{"formula": "Na2Mg(CO3)2", "sg": "R-3", "xc": "r2SCAN", "net magnetic moment [μB/formula unit]": 0.00}
{"formula": "Ti2VCo3", "sg": "P-3m1", "xc": "r2SCAN", "net magnetic moment [μB/formula unit]": 4.05}
{"formula": "triclinic VLi17CsSb5S24", "sg": "P1", "xc": "r2SCAN+rVV10", "net magnetic moment [μB/formula unit]": 0.00}
{"formula": "RuIrCo2", "sg": "P4/mmm", "xc": "PBEsol", "remark": "another spin order may be lower", "net magnetic moment [μB/formula unit]": 1.69}
{"formula": "hexagonal gadolinium thorium silicide Gd2ThSi6", "sg": "P6/mmm", "xc": "r2SCAN", "net magnetic moment [μB/formula unit]": 0.00}
{"formula": "tetragonal Ni10Fe2AsP", "sg": "I4/mmm", "xc": "r2SCAN+SOC", "remark": "another spin order may be lower", "net magnetic moment [μB/formula unit]": 10.15}
{"formula": "Mg2ZnO3", "sg": "Imm2", "xc": "r2SCAN+rVV10", "net magnetic moment [μB/formula unit]": 0.00}
{"formula": "TlBiO2", "sg": "P4mm", "xc": "HSE06", "net magnetic moment [μB/formula unit]": 0.00}
{"formula": "Ca2MnVO6", "sg": "P4/mmm", "xc": "PBEsol", "remark": "another spin order may be lower", "net magnetic moment [μB/formula unit]": 2.80}
{"formula": "hexagonal YbAg5 intermetallic", "sg": "P6/mmm", "xc": "r2SCAN", "net magnetic moment [μB/formula unit]": 0.00}
{"formula": "rhombohedral sodium chromium niobium oxide NaCr2NbO6", "sg": "R3", "xc": "r2SCAN", "remark": "another spin order may be lower", "net magnetic moment [μB/formula unit]": 6.0}
{"formula": "Ga2FeAsS3", "sg": "Cm", "xc": "MGGAC", "remark": "not the ground state", "net magnetic moment [μB/formula unit]": 5.00}
{"formula": "tetragonal neodymium iron cobalt silicide NdFeCoSi2", "sg": "I-4m2", "xc": "r2SCAN", "remark": "4f moments left out", "net magnetic moment [μB/formula unit]": 0.29}
{"formula": "rhombohedral tantalum mercury carbide Ta3Hg2C2", "sg": "R-3m", "xc": "PBEsol", "net magnetic moment [μB/formula unit]": 0.00}
{"formula": "hexagonal europium palladium copper phosphide Eu2PdCuP2", "sg": "P-6m2", "xc": "PBEsol", "remark": "another spin order may be lower", "net magnetic moment [μB/formula unit]": 13.52}
{"formula": "Pt4Al3Ge", "sg": "R3", "xc": "r2SCAN", "net magnetic moment [μB/formula unit]": 0.00}
{"formula": "triclinic zinc tin oxide ZnSn3O7", "sg": "P-1", "xc": "r2SCAN", "net magnetic moment [μB/formula unit]": 0.00}
{"formula": "Nb3MnFe2", "sg": "P4/mmm", "xc": "PBEsol", "remark": "doubtful; another spin order may be lower", "net magnetic moment [μB/formula unit]": 1.76}
{"formula": "orthorhombic BeCs2GeTe4", "sg": "Fddd", "xc": "r2SCAN+rVV10", "net magnetic moment [μB/formula unit]": 0.00}
{"formula": "Zr6CI12", "sg": "R-3", "xc": "r2SCAN+rVV10", "net magnetic moment [μB/formula unit]": 0.00}
{"formula": "αII-vanadium oxyphosphate", "xc": "r2SCAN", "net magnetic moment [μB/formula unit]": 0.00}
{"formula": "orthorhombic barium lead titanium oxide BaPbTi2O6", "sg": "Amm2", "xc": "r2SCAN", "net magnetic moment [μB/formula unit]": 0.00}
{"formula": "tetragonal CoThGe2Si", "sg": "I4mm", "xc": "r2SCAN", "net magnetic moment [μB/formula unit]": 0.00}
{"formula": "monoclinic LaHfZr4GeNbO16", "sg": "P21", "xc": "r2SCAN", "net magnetic moment [μB/formula unit]": 0.00}
{"formula": "monoclinic niobium manganese phosphide NbMn2P12", "sg": "C2/c", "xc": "r2SCAN", "net magnetic moment [μB/formula unit]": 0.00}
{"formula": "monoclinic barium silver fluoride BaAg2F5", "sg": "C2/m", "xc": "r2SCAN+rVV10", "net magnetic moment [μB/formula unit]": 0.00}
{"formula": "cubic potassium molybdenum indium fluoride KMoIn2F6", "sg": "Fm-3m", "xc": "rev-vdW-DF2", "remark": "another spin order may be lower", "net magnetic moment [μB/formula unit]": 3.0}
{"formula": "orthorhombic nickel(II) tungstate", "sg": "Cmcm", "xc": "r2SCAN+U", "net magnetic moment [μB/formula unit]": 0.00}
{"formula": "orthorhombic tungsten vanadium oxide WVO4", "sg": "Cmmm", "xc": "HSE06", "net magnetic moment [μB/formula unit]": 2.14}
{"formula": "orthorhombic Ca2Li3SbO6", "sg": "Fddd", "xc": "HSE06", "net magnetic moment [μB/formula unit]": 0.00}
{"formula": "orthorhombic mercury zinc oxide HgZn3O4", "sg": "Pmn21", "xc": "r2SCANh", "net magnetic moment [μB/formula unit]": 0.00}
{"formula": "monoclinic zinc gallium phosphide ZnGa2P4", "sg": "C2", "xc": "r2SCAN", "net magnetic moment [μB/formula unit]": 0.00}